Simulation summary

r2SCAN meta-GGA run on Rb3Cd2ZnF9 [#164] finished: hole effective mass in the ab plane = 1.2 m0, m_h* along c = 1.2 m0
r2SCAN+rVV10 run on Rb3Nb6SBr17 [C2/c] finished: hole effective mass at 5° from [10−1] = 0.72 m0, hole effective mass at 27° from [101] = 2.9 m0
r2SCAN meta-GGA run on Sc2Si9B36C [Cm] finished: valence-band hole effective mass at an angle of 9° to a = 0.66 m0, m_h* (9° from c*) = 0.91 m0, hole mass along the b-axis = 0.93 m0
r2SCAN+U run on CaNi3(P2O7)2 [#14] finished: hole effective mass at 12° from the c axis = 9.4 m0, hole mass along the b-axis = 19 m0, hole effective mass at 12° from the normal to the bc plane = 25 m0
r2SCAN meta-GGA run on Tb3WO6(BO3) [#173] finished: hole effective mass in the ab plane = 8.0 m0, m_h* along c = 1.6 m0
r2SCAN+rVV10 run on Ba3BiP [#14] finished: m_h* along c = 1.5 m0, hole mass along the b-axis = 1.6 m0, effective mass of holes normal to the (100) plane = 4.5 m0
r2SCAN meta-GGA run on SbOF3 [#19] finished: hole effective mass along a = 7.3 m0, m_h* along c = 16 m0, hole mass along the b-axis = 21 m0
r2SCAN meta-GGA run on BaTi(AsO4)2 [#147] finished: hole effective mass in the ab plane = 3.7 m0, m_h* along c = 5.9 m0
r2SCAN meta-GGA run on SrCaZnP2 [#36] finished: hole effective mass along a = 0.19 m0, hole mass along the b-axis = 1.2 m0, m_h* along c = 1.3 m0
r2SCAN meta-GGA run on NaZnF3 [Pnma] finished: hole effective mass along a = 1.6 m0, m_h* along c = 1.8 m0, hole mass along the b-axis = 2.5 m0
r2SCAN+rVV10 run on Cs8O3Cl2 [#12] finished: m_h* along c = 3.8 m0, hole mass along the b-axis = 14 m0, effective mass of holes normal to the (100) plane = 45 m0
r2SCAN+rVV10 run on C5H3ClN2O2 [#14] finished: hole effective mass at 2° from the normal to the bc plane = 1.4 m0, hole effective mass at 2° from the c axis = 6.5 m0, hole mass along the b-axis = 7.3 m0
r2SCAN meta-GGA run on KAgInF6 [C2] finished: valence-band hole effective mass at an angle of 14° to a = 5.0 m0, m_h* (14° from c*) = 42 m0
r2SCAN+rVV10 run on LuBr3 [C2/m] finished: m_h* (3° from c*) = 0.71 m0, valence-band hole effective mass at an angle of 3° to a = 3.0 m0, hole mass along the b-axis = 6.1 m0
r2SCAN+rVV10 run on Rb2TaBr5Cl [#107] finished: hole effective mass in the ab plane = 13 m0
r2SCAN meta-GGA run on Ba3CaIrO6 [#167] finished: hole effective mass in the ab plane = 5.5 m0, m_h* along c = 2.3 m0
r2SCAN+rVV10 run on Na4Ba3As4 [Immm] finished: hole mass along the b-axis = 0.27 m0, hole effective mass along a = 0.71 m0, m_h* along c = 3.2 m0
r2SCAN meta-GGA run on Li2Ag3PuO6 [C2/m] finished: effective mass of holes normal to the (100) plane = 1.3 m0, hole mass along the b-axis = 2.3 m0, m_h* along c = 2.8 m0
r2SCAN meta-GGA run on Li2CaSiO4 [#121] finished: hole effective mass in the ab plane = 2.9 m0, m_h* along c = 2.8 m0
r2SCAN+rVV10 run on OsBr5Cl [#2] finished: effective mass of holes at 14° to the b-axis = 0.31 m0, hole effective mass at 18° from [011] = 1.8 m0, effective mass of holes normal to the (100) plane = 39 m0
r2SCAN meta-GGA run on Ca3WO6 [C2/m] finished: m_h* (23° from c*) = 5.8 m0, hole effective mass at 3° from [10−1] = 6.8 m0, hole mass along the b-axis = 9.2 m0
r2SCAN+rVV10 run on CsAg2Br2Cl [#63] finished: hole mass along the b-axis = 3.8 m0, hole effective mass along a = 3.9 m0, m_h* along c = 6.9 m0
r2SCAN+U+rVV10 run on Rb2VCl4F [#123] finished: hole effective mass in the ab plane = 35 m0, m_h* along c = 8.8 m0
r2SCAN+rVV10 run on CsKTiSe3 [#12] finished: hole effective mass at 5° from the normal to the bc plane = 2.0 m0, hole effective mass at 5° from the c axis = 4.0 m0, hole mass along the b-axis = 18 m0